First-principles data

Q: What does r2SCAN with HSE06 band edges give for Co on Hg's site in Hg2(AsO4)F in C2/c (site 8f at 0.15 0.39 0.84)?
A: The 300 K emission peak width (FWHM) for capture of a VBM hole by the 0 charge state is 0.51 eV.

Task: estimate the r2SCAN with HSE06 band edges result for V(Si) in tetragonal BeZnSi2As4 in I-4, No. 82 (Wyckoff site 2b, x = 0, y = 0, z = 0.5) (remark: further charges may be stable).
Answer: 300 K emission peak width (FWHM) for capture of a VBM hole by the -2 charge state 0.22 eV

Q: What does r2SCAN with HSE06 band edges give for Li(Ca) in monoclinic Ba2Ca(BO3)2 in C2/m, No. 12 (remark: further charges may be stable)?
A: The emission linewidth at 300 K for electron capture by the 0 charge state is 0.78 eV.

Task: estimate the r2SCAN with HSE06 band edges result for Co(Li) in orthorhombic LiCa7Ge3H3 in Pnma, No. 62 (remark: further charges may be stable).
Answer: emission linewidth at 300 K for electron capture by the +1 charge state 0.44 eV

Task: estimate the r2SCAN with HSE06 band edges result for Ti(Sr) in cubic Sr6TiO8 in Fm-3m, No. 225 (remark: further charges may be stable).
Answer: 300 K emission peak width (FWHM) for capture of a VBM hole by the +1 charge state 0.70 eV

Task: estimate the r2SCAN with HSE06 band edges result for V(S) in tetragonal barium copper sulfide fluoride in P4/nmm, No. 129 (remark: further charges may be stable).
Answer: emission linewidth at 300 K for electron capture by the +2 charge state 0.41 eV

Q: What does r2SCAN with HSE06 band edges give for V(F) in monoclinic LiHo3Ge2O8F2 in C2/c, No. 15 (remark: further charges may be stable)?
A: The 300 K emission peak width (FWHM) for capture of a VBM hole by the 0 charge state is 0.67 eV.

Q: What does r2SCAN with HSE06 band edges give for N(O) in trigonal Bi2Mg4O9 in P-3c1, No. 165 (Wyckoff position 6f (0.3, 0, 0.25))?
A: The 300 K emission peak width (FWHM) for capture of a VBM hole by the -1 charge state is 0.57 eV.

Q: What does r2SCAN with HSE06 band edges give for Cl(O) in celestine (strontium sulphate) in Pnma, No. 62 (direct coordinates 0.2 0.25 0.54, Wyckoff symbol 4c)?
A: The emission linewidth at 300 K for electron capture by the 0 charge state is 0.96 eV.

Task: estimate the r2SCAN+rVV10 with HSE06 band edges result for Cd(i) in wurtzite cadmium(II) selenide in P6_3mc, No. 186 (remark: further charges may be stable).
Answer: 300 K emission peak width (FWHM) for capture of a VBM hole by the +1 charge state 0.36 eV

Task: estimate the r2SCAN+rVV10 with HSE06 band edges result for Nb on W's site in WOF4 in I4 (remark: further charges may be stable).
Answer: emission linewidth at 300 K for electron capture by the 0 charge state 0.85 eV

Q: What does r2SCAN+rVV10 with HSE06 band edges give for F(Te) in cubic Mg3ZnTe4 in P-43m, No. 215?
A: The 300 K emission peak width (FWHM) for capture of a VBM hole by the -1 charge state is 0.48 eV.